La$_{2}$Mn$_{2}$SiO$_{7}$ (space group P2$_{1}$2$_{1}$2, orthorhombic)
functional: PBE+U
cell volume V (Z = 2): 355.0 Å³

LaTeBr (space group Pnma, orthorhombic)
functional: r2SCAN+rVV10
cell volume V: 430.8 Å³
number of atoms in the cell: 12

CsTlF2 (space group P4/mmm)
functional: PET-MAD-S 1.6 (machine-learned potential)
cell volume V (4 atoms): 98.14 Å³

ordered Al$_{0.75}$In$_{0.25}$ (space group Pm-3m, cubic)
functional: LDA
cell volume V: 72.74 Å³
number of atoms in the cell: 4

MnPd3H (space group Pm-3m)
functional: r2SCAN
cell volume V (5 atoms): 62.25 Å³
volume per atom: 12.45 Å³

CuS (space group F-43m)
functional: LDA
cell volume V: 132.8 Å³
number of formula units Z: 4
volume per atom: 16.60 Å³

Cs$_{2}$Pu$_{3}$O$_{8}$(TeO$_{3}$)$_{2}$ (space group P-1, triclinic)
functional: r2SCAN+U
cell volume V: 406.8 Å³
number of formula units Z: 1

Nb2Mo2Co3 (space group P3m1)
functional: SOGGA
cell volume V (Z = 1): 93.80 Å³

InGaAl₂P₃As (space group Cm)
functional: r2SCAN
cell volume V: 355.4 Å³
number of formula units Z: 2

HfZr2NbN4 (space group P4/mmm)
functional: PET-OMat-S (machine-learned potential)
cell volume V (Z = 1): 94.17 Å³

Ti3Ni2Si4 (space group C2/m)
functional: r2SCAN+rVV10
cell volume V (Z = 2): 241.9 Å³
volume per atom: 13.44 Å³

CdHfSb (space group P4/nmm, tetragonal)
functional: PET-OMat-S (machine-learned potential)
cell volume V (6 atoms): 144.2 Å³